First-principles data

r²SCAN+rVV10 predicts that Tl4SiSe4 [C2/c] has a formation energy per atom of -0.5 eV/atom.
DFT (r2SCAN) predicts that Y10Al3Sb3 [P-62m] has a N(EF) including spin-orbit coupling of 0.55 per eV per atom.
DFT (r2SCAN) gives Zn2Nb [I4/mmm] a lowest q = 0 optical phonon frequency ν_opt (minus sign if imaginary) of 155.9 cm⁻¹.
DFT (r2SCAN) gives Mg3PdGa3 [C2/m] a Pd 4d orbital occupancy per atom of 9.4, a DOS-weighted average of E − EF over occupied Pd 4d states of -3.70 eV, a Ga 4s orbital occupancy per atom of 1.4, a DOS-weighted average of E − EF over occupied Ga 4s states of -6.42 eV, a Ga 4p orbital occupancy per atom of 2.8 and a DOS-weighted average of E − EF over occupied Ga 4p states of -3.13 eV.
DFT (r2SCAN) gives Ta2WCr [P4/mmm] an ε1 at 633 nm of 1.5 and an imaginary part of the relative permittivity at 633 nm of 19.
hybrid DFT (HSE06) gives LuP5O14 [C2/c] a calculated min. direct gap of 7.55 eV and a calculated band gap with SOC of 7.46 eV.
r²SCAN+rVV10 gives Fm-3m CaF2(110) on F-43m CdSe(110) a work of separation of 0.31 J/m², a shortest interatomic distance across the interface of 2.26 Å and an interfacial dipole shift of -1.06 eV.
DFT (r2SCAN) gives Y8P3OS4 [R-3m] an ε1 at 633 nm of -2.0 and an imaginary part of the relative permittivity at 633 nm of 1.9.
DFT (r2SCAN) gives Be2La2GeO7 [P-421m] a largest longitudinal piezoelectric stress constant of 0.20 C/m², a longitudinal d_max of 1.3 pC/N, a highest shear-mode piezoelectric charge coefficient of 2.5 pC/N, an absolute value of the hydrostatic piezoelectric modulus dh of 0.0 pC/N, an effective g33 along the optimum direction of 11.9 mV m/N and a maximum thickness-mode electromechanical coupling coefficient k_t² of 0.1 %.
DFT (r2SCAN) predicts that AlInAu2 [R-3m] has an ε1 at 633 nm of -26 and an imaginary part of the relative permittivity at 633 nm of 22.
hybrid DFT (HSE06) gives TiV2Cl6 [C2/m] a largest sphere-integrated V moment magnitude of 2.49 μB and a largest sphere-integrated Ti moment magnitude of 1.53 μB.
r²SCAN+U gives CoMgBiO5 [P21/c] a splitting between the top valence band and the next same-spin band of 0.17 eV.